DFT results

We ran r2SCAN meta-GGA on tetragonal Cu₂MnFeS₄ in I-42m, no. 121 and found that its highest magnetic moment on any atom is 3.69 Bohr magnetons, its μ_0M_s is 0.08 T, its absolute value of the spin polarization at EF is 68 % and its energy advantage of parallel spin alignment over the best alternative arrangement is -92 meV per magnetic atom.

When tetragonal YbBiO₄ in I4₁/a, no. 88 is calculated with HSE06 hybrid DFT, the highest magnetic moment on any atom is 0.98 Bohr magnetons, the μ_0M_s is 0.00 T and the energy advantage of parallel spin alignment over the best alternative arrangement is 0.0 meV per magnetic atom.

We ran r²SCAN+U+rVV10 on Mn2Ge3O8 in P4332 and found that its highest magnetic moment on any atom is 4.04 Bohr magnetons, its μ_0M_s is 0.00 T and its energy advantage of parallel spin alignment over the best alternative arrangement is -29 meV per magnetic atom.

We ran r2SCAN meta-GGA on Zr3TiSb2 in P-4m2 and found that its highest magnetic moment on any atom is 0.68 Bohr magnetons, its μ_0M_s is 0.00 T, its absolute value of the spin polarization at EF is 0.0 % and its energy advantage of parallel spin alignment over the best alternative arrangement is -28 meV per magnetic atom.

We ran r2SCAN meta-GGA on CuFeSe2 in R3m and found that its highest magnetic moment on any atom is 3.41 Bohr magnetons, its μ_0M_s is 0.00 T and its energy advantage of parallel spin alignment over the best alternative arrangement is -196 meV per magnetic atom.

When cubic Ti₆RuRh in Pm-3, no. 200 is calculated with r2SCAN meta-GGA (remark: the magnetic order is undecided), the highest magnetic moment on any atom is 0.31 Bohr magnetons, the μ_0M_s is 0.06 T, the absolute value of the spin polarization at EF is 1 % and the energy advantage of parallel spin alignment over the best alternative arrangement is -3.3 meV per magnetic atom.

We ran r2SCAN meta-GGA on orthorhombic Eu₂FeP₂ in Ibam, no. 72 (remark: the magnetic order is undecided) and found that its highest magnetic moment on any atom is 6.72 Bohr magnetons, its μ_0M_s is 0.00 T, its absolute value of the spin polarization at EF is 0.0 % and its energy advantage of parallel spin alignment over the best alternative arrangement is -20 meV per magnetic atom.

We ran r2SCAN meta-GGA on tetragonal CsAgF₅ in P4/nmm, no. 129 and found that its highest magnetic moment on any atom is 0.14 Bohr magnetons, its μ_0M_s is 0.00 T and its energy advantage of parallel spin alignment over the best alternative arrangement is -3 meV per magnetic atom.

When spinel FeInCrS₄ is calculated with r2SCAN meta-GGA (remark: the magnetic order is undecided), the highest magnetic moment on any atom is 3.32 Bohr magnetons, the μ_0M_s is 0.00 T and the energy advantage of parallel spin alignment over the best alternative arrangement is -103 meV per magnetic atom.

We ran r²SCAN+rVV10 on Cs2CrF6 in I4/mmm (remark: the magnetic order is undecided) and found that its highest magnetic moment on any atom is 1.60 Bohr magnetons, its μ_0M_s is 0.14 T and its energy advantage of parallel spin alignment over the best alternative arrangement is 0.0 meV per magnetic atom.

We ran r2SCAN meta-GGA on hexagonal PrMnCo₄ in P6₃/mmc, no. 194 (remark: 4f moments left out) and found that its highest magnetic moment on any atom is 3.32 Bohr magnetons, its μ_0M_s is 1.24 T, its absolute value of the spin polarization at EF is 46 % and its energy advantage of parallel spin alignment over the best alternative arrangement is 149 meV per magnetic atom.

We ran DFT (PBE) on tetragonal MnPt₂Zn in I4/mmm, no. 139 and found that its highest magnetic moment on any atom is 3.72 Bohr magnetons, its μ_0M_s is 0.00 T, its absolute value of the spin polarization at EF is 0.0 % and its energy advantage of parallel spin alignment over the best alternative arrangement is -121 meV per magnetic atom.

We ran r²SCAN+rVV10 on CeFe2P2 in I4/mmm (remark: the magnetic order is undecided) and found that its highest magnetic moment on any atom is 0.68 Bohr magnetons, its μ_0M_s is 0.04 T, its absolute value of the spin polarization at EF is 21 % and its energy advantage of parallel spin alignment over the best alternative arrangement is 0.0 meV per magnetic atom.

We ran r2SCAN meta-GGA on hexagonal Na₅Cr₂Nb₃O₁₀ in P-6m2, no. 187 and found that its highest magnetic moment on any atom is 2.41 Bohr magnetons, its μ_0M_s is 0.00 T and its energy advantage of parallel spin alignment over the best alternative arrangement is -40 meV per magnetic atom.

When orthorhombic BeCrO₃ in Pnma, no. 62 is calculated with r²SCAN+U, the highest magnetic moment on any atom is 1.95 Bohr magnetons, the μ_0M_s is 0.54 T, the absolute value of the spin polarization at EF is 100 % and the energy advantage of parallel spin alignment over the best alternative arrangement is 16.4 meV per magnetic atom.

When hexagonal Ca₅Sb₃ in P6₃/mcm, no. 193 is calculated with DFT (PBE), the highest magnetic moment on any atom is 0.06 Bohr magnetons, the μ_0M_s is 0.04 T, the absolute value of the spin polarization at EF is 24 % and the energy advantage of parallel spin alignment over the best alternative arrangement is 9 meV per magnetic atom.